Ag3BiF7 [Cm, No. 8] was studied in DFT-r2SCAN, where its elastic constant (C11) equals 64.2 GPa, its elastic constant (C12) equals 56.8 GPa, its elastic constant (C13) equals 49.9 GPa, its elastic constant (C22) equals 95.6 GPa, its elastic constant (C23) equals 55.5 GPa and its elastic constant (C33) equals 78.3 GPa.
Y2CoIrZn [Imm2, No. 44] was studied in DFT-r2SCAN, where its elastic constant (C11) equals 153 GPa, its elastic constant (C12) equals 78.7 GPa, its elastic constant (C13) equals 87.2 GPa, its elastic constant (C22) equals 164 GPa, its elastic constant (C23) equals 57.1 GPa and its elastic constant (C33) equals 161 GPa.
C11H17NO2 [P21, No. 4] was studied in r²SCAN+rVV10, where its elastic constant (C11) equals 54.0 GPa, its elastic constant (C12) equals 6.6 GPa, its elastic constant (C13) equals 8.4 GPa, its elastic constant (C22) equals 21.1 GPa, its elastic constant (C23) equals 9.1 GPa and its elastic constant (C33) equals 30.3 GPa.
Within DFT-r2SCAN, SrCa3IrO6 [C2, No. 5] is found to have an elastic constant (C46) of 11.5 GPa.
KGd2CuMo4O16 [C2/c, No. 15] was studied in DFT-r2SCAN, where its elastic constant (C11) equals 106 GPa, its elastic constant (C12) equals 38.3 GPa, its elastic constant (C13) equals 35.9 GPa, its elastic constant (C22) equals 114 GPa, its elastic constant (C23) equals 41.5 GPa and its elastic constant (C33) equals 106 GPa.
MnAl6Si2 [P-62m] was studied in DFT-r2SCAN, where its elastic constant (C11) equals 184 GPa, its elastic constant (C12) equals 71.2 GPa, its elastic constant (C13) equals 57.4 GPa, its elastic constant (C33) equals 115 GPa and its elastic constant (C44) equals 53.8 GPa.
Within DFT-r2SCAN, Lu5Si3 [P63/mcm, No. 193] is found to have an elastic constant (C11) of 200 GPa, an elastic constant (C12) of 47.5 GPa, an elastic constant (C13) of 33.6 GPa, an elastic constant (C33) of 147 GPa and an elastic constant (C44) of 62.2 GPa.
C12H12CdI2N6 [P-1, No. 2] was studied in r²SCAN+rVV10, where its elastic constant (C24) equals 0.7 GPa, its elastic constant (C25) equals 0.4 GPa, its elastic constant (C26) equals -5.7 GPa, its elastic constant (C34) equals 3.5 GPa, its elastic constant (C35) equals 6.6 GPa and its elastic constant (C36) equals -2.3 GPa.
K5H3S5O14 [C2/m, No. 12] was studied in DFT-r2SCAN, where its elastic constant (C46) equals 2.5 GPa.
LaTmS3 [P21/m, No. 11] was studied in DFT-r2SCAN, where its elastic constant (C46) equals -2.4 GPa.
BaFeF4 [Cmc21, No. 36] was studied in PBEsol+U, where its elastic constant (C44) equals 19.5 GPa, its elastic constant (C55) equals 27.7 GPa and its elastic constant (C66) equals 24.4 GPa.
Within DFT-r2SCAN, SrAsO3 [P1, No. 1] is found to have an elastic constant (C11) of 63.8 GPa, an elastic constant (C12) of 42.9 GPa, an elastic constant (C13) of 42.6 GPa, an elastic constant (C22) of 68.6 GPa, an elastic constant (C23) of 48.3 GPa and an elastic constant (C33) of 128 GPa.
Within DFT-r2SCAN, Sr2Ir2Ga3 [C2/m, No. 12] is found to have an elastic constant (C11) of 107 GPa, an elastic constant (C12) of 53.6 GPa, an elastic constant (C13) of 44.1 GPa, an elastic constant (C22) of 147 GPa, an elastic constant (C23) of 88.9 GPa and an elastic constant (C33) of 146 GPa.
Within DFT-r2SCAN, cubic double perovskite BYNO is found to have an elastic constant (C11) of 294 GPa, an elastic constant (C12) of 75.5 GPa and an elastic constant (C44) of 71.7 GPa.
Within DFT-r2SCAN, YbSb2S4 [Pnma, No. 62] is found to have an elastic constant (C44) of 18.2 GPa, an elastic constant (C55) of 18.2 GPa and an elastic constant (C66) of 20.4 GPa.
Sr3RuN3 [P63/m, No. 176] was studied in DFT-r2SCAN, where its elastic constant (C11) equals 109 GPa, its elastic constant (C12) equals 34.3 GPa, its elastic constant (C13) equals 42.0 GPa, its elastic constant (C33) equals 136 GPa and its elastic constant (C44) equals 36.1 GPa.
Within DFT-r2SCAN, SrCu3O4 [Cmmm, No. 65] is found to have an elastic constant (C11) of 341 GPa, an elastic constant (C12) of 130 GPa, an elastic constant (C13) of 30.2 GPa, an elastic constant (C22) of 341 GPa, an elastic constant (C23) of 30.9 GPa and an elastic constant (C33) of 79.0 GPa.
Ba3Zn2In3 [Cmcm] was studied in DFT-r2SCAN, where its elastic constant (C44) equals 12.1 GPa, its elastic constant (C55) equals 25.1 GPa and its elastic constant (C66) equals 11.8 GPa.
Mg2CdTe3 [Cc, No. 9] was studied in r²SCAN+rVV10, where its elastic constant (C11) equals 61.0 GPa, its elastic constant (C12) equals 30.8 GPa, its elastic constant (C13) equals 27.2 GPa, its elastic constant (C22) equals 61.1 GPa, its elastic constant (C23) equals 27.3 GPa and its elastic constant (C33) equals 65.0 GPa.
BaNb2F12 [P1, No. 1] was studied in DFT-r2SCAN, where its elastic constant (C44) equals 13.6 GPa, its elastic constant (C55) equals 8.0 GPa, its elastic constant (C66) equals 4.4 GPa, its elastic constant (C14) equals -1.4 GPa, its elastic constant (C15) equals 4.3 GPa and its elastic constant (C16) equals 0.0 GPa.
Within r²SCAN+rVV10, Mn2Se2S [R-3m, No. 166] is found to have an elastic constant (C11) of 111 GPa, an elastic constant (C12) of 36.3 GPa, an elastic constant (C13) of 23.2 GPa, an elastic constant (C33) of 42.0 GPa, an elastic constant (C44) of 12.1 GPa and an elastic constant (C14) of -3.3 GPa.
Within r²SCAN+rVV10, C24H48N2O2 [P-1, No. 2] is found to have an elastic constant (C44) of 10.4 GPa, an elastic constant (C55) of 7.1 GPa, an elastic constant (C66) of 5.6 GPa, an elastic constant (C14) of 0.1 GPa, an elastic constant (C15) of 0.0 GPa and an elastic constant (C16) of -0.5 GPa.
Within DFT-r2SCAN, Zr8Co2C [C2/m, No. 12] is found to have an elastic constant (C11) of 181 GPa, an elastic constant (C12) of 57.4 GPa, an elastic constant (C13) of 78.8 GPa, an elastic constant (C22) of 211 GPa, an elastic constant (C23) of 84.1 GPa and an elastic constant (C33) of 152 GPa.
Mg2RhAu3 [Pm] was studied in DFT-r2SCAN, where its elastic constant (C44) equals 35.3 GPa, its elastic constant (C55) equals 29.7 GPa, its elastic constant (C66) equals 23.1 GPa, its elastic constant (C15) equals -2.4 GPa, its elastic constant (C25) equals 0.5 GPa and its elastic constant (C35) equals -2.0 GPa.
Within r²SCAN+rVV10, SeF [P1, No. 1] is found to have an elastic constant (C45) of -0.2 GPa, an elastic constant (C46) of 1.4 GPa and an elastic constant (C56) of -2.5 GPa.
Sr2Au3In2 [Cmcm, No. 63] was studied in DFT-r2SCAN, where its elastic constant (C11) equals 88.6 GPa, its elastic constant (C12) equals 42.4 GPa, its elastic constant (C13) equals 52.4 GPa, its elastic constant (C22) equals 105 GPa, its elastic constant (C23) equals 43.1 GPa and its elastic constant (C33) equals 85.0 GPa.
Within r²SCAN+rVV10, C16H20CuN14 [P-1, No. 2] is found to have an elastic constant (C44) of 4.8 GPa, an elastic constant (C55) of 6.0 GPa, an elastic constant (C66) of 8.9 GPa, an elastic constant (C14) of -2.2 GPa, an elastic constant (C15) of -2.9 GPa and an elastic constant (C16) of 6.8 GPa.
Within DFT-r2SCAN, BaSr3Au2 [C2/m, No. 12] is found to have an elastic constant (C11) of 27.5 GPa, an elastic constant (C12) of 18.0 GPa, an elastic constant (C13) of 13.3 GPa, an elastic constant (C22) of 36.2 GPa, an elastic constant (C23) of 13.6 GPa and an elastic constant (C33) of 26.7 GPa.
CuPdCl4 [P-1, No. 2] was studied in r²SCAN+rVV10, where its elastic constant (C24) equals 0.3 GPa, its elastic constant (C25) equals 0.1 GPa, its elastic constant (C26) equals 0.1 GPa, its elastic constant (C34) equals -8.2 GPa, its elastic constant (C35) equals -6.2 GPa and its elastic constant (C36) equals 1.7 GPa.
Tb(SO4)F·H2O [P21/c, No. 14] was studied in DFT-r2SCAN, where its elastic constant (C44) equals 31.0 GPa, its elastic constant (C55) equals 43.2 GPa, its elastic constant (C66) equals 40.3 GPa, its elastic constant (C15) equals -13.6 GPa, its elastic constant (C25) equals -2.6 GPa and its elastic constant (C35) equals 11.0 GPa.
Within DFT-r2SCAN, Ga7AlAs8 [F-43m, No. 216] is found to have an elastic constant (C11) of 117 GPa, an elastic constant (C12) of 50.7 GPa and an elastic constant (C44) of 60.0 GPa.
Zr3InN [Cmcm, No. 63] was studied in DFT-r2SCAN, where its elastic constant (C11) equals 260 GPa, its elastic constant (C12) equals 89.5 GPa, its elastic constant (C13) equals 98.4 GPa, its elastic constant (C22) equals 174 GPa, its elastic constant (C23) equals 94.0 GPa and its elastic constant (C33) equals 233 GPa.